| crystal | symmetry | theory | result |
|---|---|---|---|
| hexagonal ScZrN<sub>2</sub> | P6<sub>3</sub>/mmc | r2SCAN | cell volume V 93.68 Å³; number of formula units Z 2 |
| T′-phase La<sub>2</sub>CuO<sub>4</sub> | - | MACE-MPA-0 (machine-learned potential) | cell volume (Z = 2) 205.4 Å³ |
| tetragonal Ba<sub>2</sub>PbZr<sub>3</sub>O<sub>9</sub> | P4/mmm | MACE-MPA-0 (machine-learned potential) | cell volume (Z = 1) 228.8 Å³ |
| Mg2AuGe | Pmmn | r2SCAN | unit cell volume 144.0 Å³; number of atoms in the cell 8 |